Computed values

r2SCAN+rVV10 predicts that the (21-30) surface plane of wurtzite CdSe (terminated by CdSe over CdSe) has an outward displacement of the outermost Cd atoms relative to the slab centre of -0.62 angstrom and an outward displacement of the outermost Se atoms relative to the slab centre of 0.16 angstrom.
r2SCAN+rVV10 gives the (130) surface plane of orthorhombic AcLaO$_{2}$Te in No. 59 a specific surface energy of 0.82 J/m^2.
r2SCAN meta-GGA gives NaSr2GaP3 in C2/m an atomic volume of 24.0 Å³ per atom.
r2SCAN meta-GGA predicts that tetragonal In$_{2}$MgSrZn in No. 107 has a Sr 4d PDOS at E$_{F}$ (states/eV/Sr atom) of 0.56, a Zn 3d PDOS at E$_{F}$ (states/eV/Zn atom) of 0.008, an In 5s PDOS at E$_{F}$ (states/eV/In atom) of 0.067 and an In 5p PDOS at E$_{F}$ (states/eV/In atom) of 0.47.
PBE0 predicts that $\mathrm{La_{Zr}}$-$\mathrm{Ta_{Zr}}$ in monoclinic O$_{2}$Zr has an E$_{b}$ for $\mathrm{La_{Zr}}^{0}$ + $\mathrm{Ta_{Zr}}^{+1}$ → ($\mathrm{La_{Zr}}$-$\mathrm{Ta_{Zr}}$)$^{+1}$ (isolated defects minus complex) of 0.13 eV, an E$_{b}$ for $\mathrm{La_{Zr}}^{-1}$ + $\mathrm{Ta_{Zr}}^{+1}$ → ($\mathrm{La_{Zr}}$-$\mathrm{Ta_{Zr}}$)$^{0}$ (isolated defects minus complex) of 0.29 eV and an E$_{b}$ for $\mathrm{La_{Zr}}^{-1}$ + $\mathrm{Ta_{Zr}}^{0}$ → ($\mathrm{La_{Zr}}$-$\mathrm{Ta_{Zr}}$)$^{-1}$ (isolated defects minus complex) of 0.13 eV.
r2SCAN+rVV10 gives trigonal Cl$_{9}$Cs$_{3}$Mg$_{2}$Tl in No. 164 a density of states at the Fermi energy including spin-orbit interaction of 0.23 per eV per atom.
r2SCAN+rVV10 gives trigonal ordered Ba$_{0.5}$Sr$_{0.5}$AgSb in No. 164 a G of 31.5 GPa, a modulus of elasticity in tension of 77.4 GPa, a Poisson's ratio of 0.23, a mass density of 6.42 g/cc, a bulk modulus −V(∂P/∂V) of 44.5 GPa and an elastic anisotropy (universal index) of 0.49.
r2SCAN with hybrid band edges predicts that Zr$_{0.1}$Ti$_{0.9}$O$_{2}$ in contact with 4H-SiC (remark: a learned potential made the glass) has a valence band step from Zr0.1Ti0.9O2 to 4H-SiC of 2.01 eV.
r2SCAN meta-GGA predicts that the (100) surface plane of tetragonal MgN$_{2}$Zr in No. 141 (terminated by MgN2Zr over MgN2Zr) has a mean in-plane tensile surface stress of 3.2 N/m.
r2SCAN meta-GGA gives hexagonal Ge$_{2}$Nb in No. 181 a vibrational free energy F$_{vib}$ at T = 50 K of 33 meV per atom, a vibrational free energy F$_{vib}$ at T = 100 K of 30 meV per atom, a vibrational free energy F$_{vib}$ at T = 200 K of 14 meV per atom, a vibrational free energy F$_{vib}$ at T = 298 K of -13 meV per atom, a vibrational free energy F$_{vib}$ at T = 600 K of -138 meV per atom and a vibrational free energy F$_{vib}$ at T = 1000 K of -363 meV per atom.
r2SCAN meta-GGA predicts that tetragonal AcNbO$_{4}$ in No. 88 has a G of 36.2 GPa, a modulus of elasticity in tension of 97.8 GPa, a Poisson's ratio of 0.35, a mass density of 6.94 g/cc, a bulk modulus −V(∂P/∂V) of 109 GPa and an elastic anisotropy (universal index) of 2.3.
r2SCAN meta-GGA gives tetragonal Ga$_{2}$LaPt$_{2}$ in No. 129 a Fermi-level density of states of 0.67 per eV per atom.